Computed values

* monoclinic CsTlPbS2 [C2/m, No. 12]: r2SCAN+rVV10 shifted to the HSE06 gap refractive index at 589 nm approximately along c* 2.63, refractive index at 589 nm in a direction 6° from the a axis 2.86, nb(589 nm) 3.21